Calculated properties

1. InBPAs (P-4m2, tetragonal): DFT (PBE) unit cell volume 155.0 Å³, number of atoms in the cell 8, volume per atom 19.38 Å³
2. Ba2ZnTeO6 (C2/m, monoclinic): r2SCANh volume of the conventional unit cell 560.0 Å³, number of atoms in the cell 40, volume per atom 14.00 Å³
3. GeHfO4 (Cmmm, orthorhombic): DFT (PBE) volume of the unit cell (Z = 2) 136.3 Å³
4. Th5Cu6 (Cmmm, orthorhombic): DFT (r2SCAN) unit cell volume 478.7 Å³, number of formula units Z 2
5. bismuth vanadium tetraoxide (C2, monoclinic): DFT (PBEsol) conventional cell volume (12 atoms) 180.3 Å³
6. Al5N2PSb2 (Imm2, orthorhombic): DFT (r2SCAN) volume of the unit cell (20 atoms) 343.5 Å³, volume per atom 17.17 Å³
7. CaTa2O6 (P-31m): DFT (PBE) volume of the conventional unit cell (Z = 1) 123.1 Å³
8. Ta3NbSe8 (R-3m, rhombohedral): rVV10 volume of the unit cell (hexagonal axes) 835.7 Å³, number of formula units Z 3, volume per atom 23.21 Å³
9. LiAl2B6 (P6/mmm, hexagonal): DFT (PBE) unit cell volume 75.69 Å³, number of formula units Z 1
10. CsCl-type LaHg (Pm-3m): CHGNet 0.3.0 (machine-learned potential) volume of the unit cell 60.40 Å³, number of atoms in the cell 2
11. Ca3AlAs3 (Cmce, orthorhombic): r2SCAN+rVV10 conventional cell volume (56 atoms) 1399 Å³
12. Mg3Ni2O4(O2) (C2/m, monoclinic): DFT (r2SCAN) unit-cell volume 206.4 Å³, number of formula units Z 2
13. TiPtCo2 (P21/m, monoclinic): PET-OMat-S (machine-learned potential) unit cell volume 104.4 Å³, number of formula units Z 2
14. Chevrel-phase Mo6SnS8: DFT (PBE) unit cell volume (hexagonal axes, Z = 3) 848.4 Å³
15. GaAlNAs (R3m, rhombohedral): DFT (r2SCAN) unit-cell volume (hexagonal axes) 392.3 Å³, number of atoms in the cell 24
16. Pb2TeBr2 (R-3m, rhombohedral): vdW-DF-cx volume of the unit cell (hexagonal axes) 521.1 Å³, number of formula units Z 3